First-principles data

Q: What does DFT-r2SCAN give for Mg6Ga5Sn [No. 65]?
A: The electric field gradient V_zz at Sn is -8.12 ×10²¹ V/m² and the EFG asymmetry parameter η at the Sn site is 0.28.

Task: estimate the DFT-r2SCAN result for Sr2PdMoO6 [No. 12].
Answer: electric field gradient V_zz at Sr -6.75 ×10²¹ V/m², EFG asymmetry parameter η at the Sr site 0.41, magnitude of the Sr quadrupole coupling constant 49.8 MHz, highest zero-field quadrupole resonance frequency of the Sr nuclei 8.18 MHz, electric field gradient V_zz at Mo -13.5 ×10²¹ V/m² and EFG asymmetry parameter η at the Mo site 0.12

Task: estimate the r2SCAN+rVV10 result for ordered Cs2Ge0.5Si0.5S3 [No. 8].
Answer: electric field gradient V_zz at Ge -9.38 ×10²¹ V/m², EFG asymmetry parameter η at the Ge site 0.78, magnitude of the Ge quadrupole coupling constant 44.4 MHz, highest zero-field quadrupole resonance frequency of the Ge nuclei 7.03 MHz, electric field gradient V_zz at Si -3.62 ×10²¹ V/m² and EFG asymmetry parameter η at the Si site 0.85

Q: What does DFT-r2SCAN give for Th2PbC [No. 166]?
A: The electric field gradient V_zz at C is -0.06 ×10²¹ V/m² and the EFG asymmetry parameter η at the C site is 0.00.

Task: estimate the r2SCAN+U result for Pu7AsCl12 [No. 148].
Answer: electric field gradient V_zz at As 0.81 ×10²¹ V/m², EFG asymmetry parameter η at the As site 0.00, magnitude of the As quadrupole coupling constant 6.09 MHz and highest zero-field quadrupole resonance frequency of the As nuclei 3.05 MHz

Task: estimate the DFT-r2SCAN result for Bi2O2(BO3) [Cmc21].
Answer: electric field gradient V_zz at Bi -19.0 ×10²¹ V/m², EFG asymmetry parameter η at the Bi site 0.74, magnitude of the Bi quadrupole coupling constant 194 MHz, highest zero-field quadrupole resonance frequency of the Bi nuclei 30.8 MHz, electric field gradient V_zz at B 3.15 ×10²¹ V/m² and EFG asymmetry parameter η at the B site 0.07

Task: estimate the DFT-r2SCAN result for MgAu2F12 [No. 15].
Answer: electric field gradient V_zz at Mg -0.50 ×10²¹ V/m², EFG asymmetry parameter η at the Mg site 0.10, magnitude of the Mg quadrupole coupling constant 2.42 MHz and highest zero-field quadrupole resonance frequency of the Mg nuclei 0.723 MHz

Task: estimate the DFT-r2SCAN result for Ti4ZnGe7 [No. 119].
Answer: electric field gradient V_zz at Zn -0.74 ×10²¹ V/m², EFG asymmetry parameter η at the Zn site 0.00, magnitude of the Zn quadrupole coupling constant 2.18 MHz and highest zero-field quadrupole resonance frequency of the Zn nuclei 0.653 MHz

Task: estimate the DFT-r2SCAN result for Ba2ScPd3As4 [No. 115].
Answer: electric field gradient V_zz at Ba 1.41 ×10²¹ V/m², EFG asymmetry parameter η at the Ba site 0.87, magnitude of the Ba quadrupole coupling constant 8.05 MHz, highest zero-field quadrupole resonance frequency of the Ba nuclei 4.50 MHz, electric field gradient V_zz at Sc 2.10 ×10²¹ V/m² and EFG asymmetry parameter η at the Sc site 0.00

Task: estimate the r2SCAN+rVV10 result for NH4H2PO2 [No. 67].
Answer: electric field gradient V_zz at N -0.037 ×10²¹ V/m², EFG asymmetry parameter η at the N site 0.67, magnitude of the N quadrupole coupling constant 0.018 MHz, highest zero-field quadrupole resonance frequency of the N nuclei 0.017 MHz, electric field gradient V_zz at P 0.70 ×10²¹ V/m² and EFG asymmetry parameter η at the P site 0.62

Q: What does DFT-r2SCAN give for Sc2AuSi [No. 38]?
A: The electric field gradient V_zz at Si is -0.86 ×10²¹ V/m² and the EFG asymmetry parameter η at the Si site is 0.60.

Task: estimate the DFT-r2SCAN result for Hf5Ge3B [P63/mcm].
Answer: electric field gradient V_zz at Ge 7.25 ×10²¹ V/m², EFG asymmetry parameter η at the Ge site 0.95, magnitude of the Ge quadrupole coupling constant 34.4 MHz, highest zero-field quadrupole resonance frequency of the Ge nuclei 5.28 MHz, electric field gradient V_zz at B 0.73 ×10²¹ V/m² and EFG asymmetry parameter η at the B site 0.00